First-principles data

crystal & space group & case & functional & remark & result \\
\hline
PdTl2F6 & Fm-3m & (110) surface, 9.0 Å film & SevenNet-0 (machine-learned potential) & - & surface energy γ 0.13 J m⁻² \\
Ca4Bi2O & I4/mmm & - & r²SCAN & - & net magnetic moment μ 0.00 μ_B/atom \\
Ag$_{5}$Pd$_{2}$ & C2/m, #12 & - & r²SCAN & - & EFG V$_{zz}$ (Pd) -0.55 ×10²¹ V/m²; asymmetry parameter η of the Pd EFG tensor 0.83; absolute value of the nuclear quadrupole coupling constant of palladium 8.81 MHz; highest nuclear quadrupole resonance frequency of palladium 2.40 MHz \\
Cu$_{5}$KSi$_{3}$ & Cmcm, #63 & - & GGA-PBEsol & - & compression modulus 94 GPa \\
P41212 SiO2(001) on P41212 TeO2(100) & - & - & r²SCAN+rVV10 & - & shortest nearest-neighbour distance across the interface 1.63 angstrom \\
Sr$_{4}$OF$_{6}$ & P4$_{2}$/nmc, #137 & electron carriers & r²SCAN+SOC & - & 900 K Seebeck coefficient when doped to 1e+18 carriers per cubic centimeter -561 μV/K; 900 K Seebeck coefficient when doped to 1e+19 carriers per cubic centimeter -364 μV/K; 900 K Seebeck coefficient when doped to 1e+20 carriers per cubic centimeter -178 μV/K \\
HZO & Pc, #7 & complex of silicon on the hafnium site and tantalum on the hafnium site (Si$_\text{Hf}$–Ta$_\text{Hf}$), modeled as an ordered alloy & HSE & some electrons of Si_Hf–Ta_Hf(-4) may be the host's own; Si_Hf–Ta_Hf(-4) may not be converged; shallow levels aren't counted & most negative thermodynamically stable charge state -4 e \\
Th$_{2}$ZnMgN$_{4}$ & Pmm2, #25 & - & HSE & - & E$_{f}$ -1.10 eV/atom \\
Zr$_{5}$MgSb$_{3}$ & P6$_{3}$/mcm, #193 & - & r²SCAN & - & number of electrons outside the atoms per formula unit 0.39 \\
La$_{3}$NS$_{3}$ & Pnma, #62 & - & r²SCAN & - & single-crystal elastic constant C44 40.4 GPa; single-crystal elastic constant C55 31.7 GPa; single-crystal elastic constant C66 26.6 GPa \\
Y$_2$MnS$_4$ & #227 & - & HSE & - & computed bandgap energy 2.53 eV \\
AlIr$_{2}$Nb & Fm$\bar{3}$m, #225 & - & GGA-PBEsol & without LO-TO splitting & top zone-centre optical mode 276 1/cm \\